DFT results

[r²SCAN+U] manganese cobaltite (space group Imma, orthorhombic): unit-cell volume = 290.4 Å³, number of formula units Z = 4, volume per atom = 10.37 Å³
[r2SCAN] TiNb3WOsB4 (space group Pm): unit-cell volume (Z = 1) = 118.7 Å³
[PBEsol] AlB2-type yttrium diboride: unit-cell volume = 35.46 Å³, number of atoms in the cell = 3, volume per atom = 11.82 Å³
[r²SCAN0] rhombohedral perovskite cesium germanium bromide: unit-cell volume (hexagonal axes) = 559.5 Å³, number of formula units Z = 3
[r2SCAN] NdCoSi (space group P4/nmm): unit-cell volume = 114.2 Å³, number of formula units Z = 2
[PBEsol] YZnIn (space group Imm2): unit-cell volume (Z = 4) = 262.9 Å³, volume per atom = 21.91 Å³
[r2SCAN] Ca-Zn-Al compound CaZn₂Al₂ (space group I4/mmm, tetragonal): unit-cell volume (10 atoms) = 189.9 Å³
[MACE-MPA-0 (machine-learned potential)] HfCr₆P₄ (hafnium chromium phosphide) (space group P6̄m2, hexagonal): unit-cell volume (Z = 1) = 136.5 Å³
[HSE06] potassium molybdate (space group Fd3̄m, cubic): unit-cell volume = 995.1 Å³, number of atoms in the cell = 56, volume per atom = 17.77 Å³
[rev-vdW-DF2] zirconium diselenide (space group P3̄m1, trigonal): unit-cell volume = 75.42 Å³, number of atoms in the cell = 3, volume per atom = 25.14 Å³
[HSE06] Ti-Ni-Ag compound Ti₄NiAg (space group Cmmm, orthorhombic): unit-cell volume (12 atoms) = 189.6 Å³
[PBEsol] Ti₅Ge₃ (titanium germanide) (space group P6₃/mcm, hexagonal): unit-cell volume = 250.6 Å³, number of atoms in the cell = 16
[r²SCAN+rVV10] SrPbO2 (space group Pmmn): unit-cell volume (8 atoms) = 166.3 Å³
[r2SCAN] Ca-La-Al compound CaLa₂Al (space group Cmcm, orthorhombic): unit-cell volume (16 atoms) = 586.1 Å³, volume per atom = 36.63 Å³
[PBEsol] La-Ta-Nb-Ir compound La₂TaNb₃Ir₄ (space group C222, orthorhombic): unit-cell volume = 414.9 Å³, number of formula units Z = 2
[GFN1-xTB (tight binding)] Si₂C₃ (space group I4̄m2, tetragonal): unit-cell volume (20 atoms) = 200.4 Å³, volume per atom = 10.02 Å³
[PBEsol] Ga₂Al₃NAs₄ (space group I4̄m2, tetragonal): unit-cell volume = 390.2 Å³, number of formula units Z = 2
[N12] AuRhSe₂ (gold rhodium selenide) (space group R3̄m, rhombohedral): unit-cell volume (hexagonal axes) = 260.6 Å³, number of formula units Z = 3
[PBE] BiAs₃Al₄O₁₂ (space group R3m, rhombohedral): unit-cell volume (hexagonal axes, Z = 3) = 698.3 Å³, volume per atom = 11.64 Å³
[MACE-MPA-0 (machine-learned potential)] Ba₂DySbO₆ (space group Fm3̄m, cubic): unit-cell volume (Z = 4) = 618.0 Å³
[LAK] Mg-Zn-Cu compound Mg₂ZnCu₃ (space group R3̄m, rhombohedral): unit-cell volume (hexagonal axes) = 271.2 Å³, number of atoms in the cell = 18
[r2SCAN] Ag2CO3 (space group P21/m): unit-cell volume (Z = 2) = 150.1 Å³, volume per atom = 12.51 Å³
[MACE-MPA-0 (machine-learned potential)] HfVWC₂ (hafnium vanadium tungsten carbide) (space group R3m, rhombohedral): unit-cell volume (hexagonal axes, 15 atoms) = 180.5 Å³
[r²SCAN+U] ZnNiF₅ (zinc nickel fluoride) (space group P2₁/c, monoclinic): unit-cell volume (Z = 4) = 317.5 Å³